Calculated properties

La2Si4CN6 [Pnma] by DFT-r2SCAN -> field gradient Vzz (C) -0.27 ×10²¹ V/m², field gradient's asymmetry (C) 0.85
Pd8Ge2P [C2/m] by DFT-r2SCAN -> field gradient Vzz (Ge) -3.24 ×10²¹ V/m², field gradient's asymmetry (Ge) 0.65, quadrupole coupling size (Ge) 15.4 MHz, highest NQR line (Ge) 2.47 MHz, field gradient Vzz (P) 1.31 ×10²¹ V/m², field gradient's asymmetry (P) 0.16
Bi(SeO3)Cl [Pnma] by DFT-r2SCAN -> field gradient Vzz (Bi) -20.4 ×10²¹ V/m², field gradient's asymmetry (Bi) 0.22, quadrupole coupling size (Bi) 209 MHz, highest NQR line (Bi) 34.6 MHz, field gradient Vzz (Se) -35.3 ×10²¹ V/m², field gradient's asymmetry (Se) 0.12
Cs2NaMnO4 [P21/m] by r²SCAN+U -> field gradient Vzz (Na) 0.57 ×10²¹ V/m², field gradient's asymmetry (Na) 0.13, quadrupole coupling size (Na) 1.44 MHz, highest NQR line (Na) 0.723 MHz, field gradient Vzz (Mn) -0.63 ×10²¹ V/m², field gradient's asymmetry (Mn) 0.68
ScInAl2 [P4/mmm] by DFT-r2SCAN -> field gradient Vzz (Sc) -0.31 ×10²¹ V/m², field gradient's asymmetry (Sc) 0.00, quadrupole coupling size (Sc) 1.67 MHz, highest NQR line (Sc) 0.358 MHz, field gradient Vzz (In) 9.07 ×10²¹ V/m², field gradient's asymmetry (In) 0.00
Sc2Mn4Cu3C3 [C2/c] by DFT-r2SCAN -> field gradient Vzz (Sc) 1.98 ×10²¹ V/m², field gradient's asymmetry (Sc) 0.49, quadrupole coupling size (Sc) 10.5 MHz, highest NQR line (Sc) 2.20 MHz
CsLiYCl5 [C2/c] by r²SCAN+rVV10 -> field gradient Vzz (Cs) 7.97 ×10²¹ V/m², field gradient's asymmetry (Cs) 0.32, quadrupole coupling size (Cs) 0.661 MHz, highest NQR line (Cs) 0.140 MHz, field gradient Vzz (Li) -0.035 ×10²¹ V/m², field gradient's asymmetry (Li) 0.77
KLaS2 (potassium lanthanum sulfide) [R-3m] by r²SCAN+rVV10 -> field gradient Vzz (K) -1.06 ×10²¹ V/m², field gradient's asymmetry (K) 0.00, quadrupole coupling size (K) 1.54 MHz, highest NQR line (K) 0.772 MHz, field gradient Vzz (La) 5.76 ×10²¹ V/m², field gradient's asymmetry (La) 0.00
Fr2LiLaI6 [Fm-3m] by r²SCAN+rVV10 -> field gradient Vzz (Fr) 0.00 ×10²¹ V/m², field gradient Vzz (Li) 0.00 ×10²¹ V/m², field gradient Vzz (La) 0.00 ×10²¹ V/m², field gradient Vzz (I) 10.3 ×10²¹ V/m², field gradient's asymmetry (I) 0.00, quadrupole coupling size (I) 172 MHz
NiCuSb2 [P-3m1] by DFT-r2SCAN -> field gradient Vzz (Ni) -1.55 ×10²¹ V/m², field gradient's asymmetry (Ni) 0.00, quadrupole coupling size (Ni) 6.08 MHz, highest NQR line (Ni) 3.04 MHz, field gradient Vzz (Cu) -3.76 ×10²¹ V/m², field gradient's asymmetry (Cu) 0.00
Hf2AuZn6 [P-3m1] by DFT-r2SCAN -> field gradient Vzz (Hf) 15.7 ×10²¹ V/m², field gradient's asymmetry (Hf) 0.00, quadrupole coupling size (Hf) 1278 MHz, highest NQR line (Hf) 274 MHz, field gradient Vzz (Zn) 2.32 ×10²¹ V/m², field gradient's asymmetry (Zn) 0.74
Sc3HfPt2 [Pmc21] by DFT-r2SCAN -> field gradient Vzz (Hf) -9.18 ×10²¹ V/m², quadrupole coupling size (Hf) 748 MHz, highest NQR line (Hf) 155 MHz
inverse spinel nickel thioindate [Imma] by DFT-r2SCAN -> field gradient Vzz (Ni) -0.31 ×10²¹ V/m², field gradient's asymmetry (Ni) 0.20, quadrupole coupling size (Ni) 1.20 MHz, highest NQR line (Ni) 0.602 MHz
Au8ZnGa2 [P-1] by DFT-r2SCAN -> field gradient Vzz (Zn) 5.61 ×10²¹ V/m², field gradient's asymmetry (Zn) 0.35, quadrupole coupling size (Zn) 16.5 MHz, highest NQR line (Zn) 4.85 MHz, field gradient Vzz (Ga) -2.70 ×10²¹ V/m², field gradient's asymmetry (Ga) 0.85
wurtzite gallium monophosphide [P63mc] by DFT-r2SCAN -> field gradient Vzz (Ga) 0.25 ×10²¹ V/m², field gradient's asymmetry (Ga) 0.00, quadrupole coupling size (Ga) 1.04 MHz, highest NQR line (Ga) 0.522 MHz, field gradient Vzz (P) 0.43 ×10²¹ V/m², field gradient's asymmetry (P) 0.00
Ni5CuGa6 [Cmmm] by DFT-r2SCAN -> field gradient Vzz (Cu) -0.18 ×10²¹ V/m², field gradient's asymmetry (Cu) 0.86, quadrupole coupling size (Cu) 0.942 MHz, highest NQR line (Cu) 0.526 MHz
Ca6In5Bi [Cmmm] by DFT-r2SCAN -> field gradient Vzz (Bi) 28.4 ×10²¹ V/m², field gradient's asymmetry (Bi) 0.18, quadrupole coupling size (Bi) 290 MHz, highest NQR line (Bi) 48.2 MHz
Ba2LaB18 [P4/mmm] by DFT-r2SCAN -> field gradient Vzz (Ba) 0.05 ×10²¹ V/m², field gradient's asymmetry (Ba) 0.00, quadrupole coupling size (Ba) 0.291 MHz, highest NQR line (Ba) 0.145 MHz
Fe5NiPt2 [Pbam] by DFT-r2SCAN -> field gradient Vzz (Ni) -1.69 ×10²¹ V/m², quadrupole coupling size (Ni) 6.64 MHz, highest NQR line (Ni) 3.32 MHz
La5Pd2Au5 [C2/m] by DFT-r2SCAN -> field gradient Vzz (Pd) -13.7 ×10²¹ V/m², field gradient's asymmetry (Pd) 0.79, quadrupole coupling size (Pd) 219 MHz, highest NQR line (Pd) 59.9 MHz
RbCeZnS3 [Cmcm] by r²SCAN+rVV10 -> field gradient Vzz (Rb) -0.80 ×10²¹ V/m², field gradient's asymmetry (Rb) 0.59, quadrupole coupling size (Rb) 2.59 MHz, highest NQR line (Rb) 1.37 MHz, field gradient Vzz (Zn) -5.17 ×10²¹ V/m², field gradient's asymmetry (Zn) 0.08
TaNb2WTe8 [Imm2] by r²SCAN+rVV10 -> field gradient Vzz (Ta) -20.4 ×10²¹ V/m², field gradient's asymmetry (Ta) 0.24, quadrupole coupling size (Ta) 1562 MHz, highest NQR line (Ta) 333 MHz, field gradient Vzz (Nb) -7.73 ×10²¹ V/m², field gradient's asymmetry (Nb) 0.15
Cu2SnSe2S [Cmc21] by DFT-r2SCAN -> field gradient Vzz (Cu) 1.39 ×10²¹ V/m², field gradient's asymmetry (Cu) 0.24, quadrupole coupling size (Cu) 7.42 MHz, highest NQR line (Cu) 3.74 MHz, field gradient Vzz (Sn) -11.9 ×10²¹ V/m², field gradient's asymmetry (Sn) 0.68
Sc6Si2Se3S [C2/m] by DFT-r2SCAN -> field gradient Vzz (Si) -0.38 ×10²¹ V/m², field gradient's asymmetry (Si) 0.40, field gradient Vzz (S) -0.72 ×10²¹ V/m², field gradient's asymmetry (S) 0.44, quadrupole coupling size (S) 1.21 MHz, highest NQR line (S) 0.625 MHz